1. RaBa2Se3 in P-3m1: hybrid DFT (HSE06) unit cell volume 225.5 Å³, number of atoms in the cell 6, volume per atom 37.59 Å³
2. VRe$_{7}$GeSi$_{13}$ in #8: DFT-PBE unit-cell volume 616.0 Å³, number of atoms in the cell 44, volume per atom 14.00 Å³
3. tetragonal molybdenum digermanide: SevenNet-0 (machine-learned potential) volume of the unit cell (6 atoms) 92.67 Å³
4. Mg-Sc-Ir compound MgSc$_{2}$Ir in #123: vdW-DF-C09 unit cell volume (4 atoms) 79.59 Å³, volume per atom 19.90 Å³
5. boron monophosphide (BP) in #42: rev-vdW-DF2 volume of the unit cell 131.1 Å³, number of atoms in the cell 8
6. Ni3Ti-type TiPt$_{3}$: DFT (r2SCAN) cell volume (16 atoms) 241.1 Å³, volume per atom 15.07 Å³
7. diarsenic triselenide (As$_{2}$Se$_{3}$) in #2: r2SCAN+D4 cell volume V 563.2 Å³, number of formula units Z 4, volume per atom 28.16 Å³
8. rhombohedral Sb in R-3m: PET-MAD-S 1.6 (machine-learned potential) cell volume V (hexagonal axes, 6 atoms) 190.2 Å³, volume per atom 31.70 Å³
9. Ba$_{3}$SnN (barium tin nitride) in #194: DFT (r2SCAN) volume of the unit cell 346.9 Å³, number of formula units Z 2, volume per atom 34.69 Å³
10. CH$_{5}$NTeZn in #61: r2SCAN+rVV10 volume of the unit cell (72 atoms) 874.8 Å³, volume per atom 12.15 Å³
11. KBa$_{2}$SbO in #123: r2SCAN+rVV10 unit-cell volume (Z = 1) 151.2 Å³
12. Cu$_{2}$U$_{3}$Se$_{7}$ (copper uranium selenide) in #173: DFT (r2SCAN) conventional cell volume (Z = 2) 543.4 Å³